Simulation summary

Within r2SCAN with spin–orbit coupling, B<sub>2</sub>BaFeO<sub>6</sub> in P-1 is found to have a magneto-crystalline anisotropy energy E<sub>MCA</sub> of 0.89 meV per magnetic atom. monoclinic ZrSe<sub>3</sub>(001) covered by MoSi2-type TaNi<sub>2</sub>(110) was studied in r2SCAN+rVV10 (remark: this method failed a lab check: work of separation), where its work per unit area to separate the interface into two free surfaces equals 1.89 J/m^2. Within r2SCAN meta-GGA, Ir<sub>2</sub>La<sub>7</sub>Sn<sub>2</sub> in Imm2 is found to have a DOS at E<sub>F</sub> with SOC of 0.94 per eV per atom. KMgPO4·6H2O in Pmn21 was studied in r2SCAN+rVV10, where its average electron effective mass equals 0.52 mₑ. Within r2SCAN meta-GGA, Pt5GaSi in P4/mmm is found to have an absorption cross section per unit volume of a small sphere in water from 400 to 700 nm of 11 μm²/μm³ and an absorption cross section per unit volume of a small sphere in water from 700 to 1350 nm of 3.3 μm²/μm³. Within r2SCAN+rVV10, Cl<sub>6</sub>NpPd in C2/m is found to have a Pd–Cl nearest-neighbor distance of 2.34 Å and a Np–Cl nearest-neighbor distance of 2.51 Å. Within HSE06 with spin–orbit coupling, n-type carriers in GePtSe<sub>4</sub> in C2/m is found to have a 300 K Seebeck coefficient when doped to 1e+18 carriers per cubic centimeter of -545 uV/K, a 300 K Seebeck coefficient when doped to 1e+19 carriers per cubic centimeter of -349 uV/K, a 300 K Seebeck coefficient when doped to 1e+20 carriers per cubic centimeter of -173 uV/K and a 300 K Seebeck coefficient when doped to 1e+21 carriers per cubic centimeter of -80 uV/K. AgCu2SiF8 in P-1 was studied in r2SCAN meta-GGA, where its first-order pressure coefficient of the electronic gap equals 5.8 meV/GPa, its calculated band gap volume deformation potential equals -0.25 eV, its calculated volume deformation potential of the minimum direct band gap equals -0.27 eV, its log-log slope of magnetic moment versus volume equals -0.04 and its hydrostatic bulk modulus equals 43.7 GPa. HfSn<sub>6</sub>Ti<sub>6</sub> in P6/mmm was studied in r2SCAN meta-GGA, where its magnitude of e²qQ/h at the Ti site equals 23.8 MHz and its highest nuclear quadrupole resonance frequency of titanium equals 4.97 MHz. Within r2SCAN+rVV10, AuCu3-type TmIn<sub>3</sub>(100) covered by fcc Ag(100) is found to have a work per unit area to separate the interface into two free surfaces of 1.90 J/m^2, a shortest distance across the interface of 2.79 Å and a work function difference (film minus the substrate) of 0.721 eV. Within r2SCAN+rVV10, C15H14O7 in P21 is found to have a C–H nearest-neighbor distance of 1.09 Å, a C–O nearest-neighbor distance of 1.20 Å and a minimum C–C interatomic distance of 1.36 Å. Osmium substituting for zirconium (Os<sub>Zr</sub>) in non-crystalline Zr<sub>33.33</sub>O<sub>66.67</sub> (site-averaged, E<sub>F</sub> at the VBM, relative to hcp Os and ω-Zr) was studied in r2SCAN meta-GGA (remark: the same calculation in HSE06 failed its lab check; a learned potential made the glass), where its defect formation energy (q = +2) equals 6.58 eV, its defect formation energy (q = +1) equals 7.57 eV, its defect formation energy (q = 0) equals 9.53 eV, its defect formation energy (q = -1) equals 12.07 eV and its defect formation energy (q = -2) equals 15.06 eV. GaSn<sub>2</sub>Zn in R3m was studied in r2SCAN meta-GGA, where its color coordinate L* equals 87, its a* equals 5, its CIE b* equals -2 and its chroma C* equals 5. Within r2SCAN meta-GGA, Ce<sub>2</sub>OsSi in R3m is found to have a volumetric mass density of 10.05 g/cm3, an energy above the convex hull of competing phases of 46 meV per atom and a cohesion energy of 5.71 eV per atom. IrPd<sub>2</sub>Zn<sub>4</sub> in I4/mmm was studied in r2SCAN meta-GGA, where its elastic constant C<sub>11</sub> equals 221 GPa, its elastic constant C<sub>12</sub> equals 112 GPa, its elastic constant C<sub>13</sub> equals 133 GPa, its elastic constant C<sub>33</sub> equals 183 GPa, its elastic constant C<sub>44</sub> equals 89.3 GPa and its elastic constant C<sub>66</sub> equals 72.0 GPa. Within r2SCAN meta-GGA, N<sub>2</sub>ScY in R-3m (absolute temperature 300 K) is found to have a phonon frequency below which 50% of the heat is carried of 118 cm⁻¹ and a phonon frequency below which 90% of the heat is carried of 331 cm⁻¹.